PBE0 predicts that InAl2AsP2 in P3m1 has a calculated smallest direct gap of 3.161 eV.
DFT (r2SCAN) gives tetragonal Zn4Rh3Mn in P4/mmm a width of hyperbolic range of 0.00 eV and a mean interband ε2 from 800 to 2500 nm of 29.
r²SCAN+rVV10 gives Fe2NiPt4In in Fmmm (remark: doubtful: it includes the strain energy of another functional's geometry) a formation energy of -0.3 eV/atom.
DFT (r2SCAN) gives orthorhombic Zn3Au2Ag3 in Pmmm a colour CIELAB (L*) of 89, a colour CIELAB (a*) of 3, a colour CIELAB (b*) of -1 and a colour CIELAB (C*) of 3.
r²SCAN+rVV10 predicts that monoclinic C6H10N2Na2O10S2Zn in P21/c has a mean electron effective mass of 1.50 m_e.
DFT (r2SCAN) predicts that D03 GaV3 has an elastic constant (C11) of 209 GPa, an elastic constant (C12) of 123 GPa and an elastic constant (C44) of 103 GPa.
r²SCAN+rVV10 predicts that monoclinic Nb2MnS6 in C2/m has a quadrupole coupling size (Nb) of 22.2 MHz and a highest NQR line (Nb) of 3.65 MHz.
DFT (r2SCAN) gives tetragonal AlBP2 in I-42d a density of 2.64 g/cm³, an energy above competing phases of 176 meV/atom and a cohesive energy of 4.58 eV/atom.
DFT-PBEsol gives InScZnO4 in R3m a calculated smallest direct gap of 1.861 eV.
the study of a defect in HSE06 (with r²SCAN's lattice and size correction) gives a Te-on-Cd substitution (Te_Cd) in monoclinic Cd2SiP4O14 in C2/c a defect's donor level by HSE06, below the conduction-band bottom of 3.02 eV, a defect's acceptor level by HSE06, above the valence-band top of 4.62 eV and a defect's deepest level by HSE06, from the nearer band edge of 3.02 eV.
r²SCAN+U+rVV10 predicts that monoclinic Re2FeO8 in C2/m has a magnetisation of 0.29 T.
r²SCAN+rVV10 gives Cr2AlC(0001) grown on hexagonal CdS(11-20), coincidence cell 3 a shortest distance across of 2.29 Å and an interface dipole of 0.420 eV.
r²SCAN with HSE06 band edges predicts that a N-on-O substitution (N_O) in triclinic SnHf3Sr4O12 in P-1 (most favourable growth environment for this defect, position 2i, (x, y, z) = (0.22, 0.28, 0.46)) has a formation energy with Fermi level at valence band top (charge 0) of 2.92 eV and a formation energy with Fermi level at valence band top (charge -1) of 5.17 eV.
hybrid DFT (HSE06) predicts that La2Sc2Si2N in I4/mmm has a formation energy of -1.2 eV/atom.
DFT (r2SCAN) gives hexagonal Sn2RhMg6 in P-62m a width of hyperbolic range of 0.02 eV and a mean interband ε2 from 800 to 2500 nm of 26.
r²SCAN+rVV10 predicts that monoclinic Sn3K2I8 in C2/m has a field gradient Vzz (K) of -0.88 ×10²¹ V/m², a field gradient's asymmetry (K) of 0.23, a quadrupole coupling size (K) of 1.29 MHz and a highest NQR line (K) of 0.650 MHz.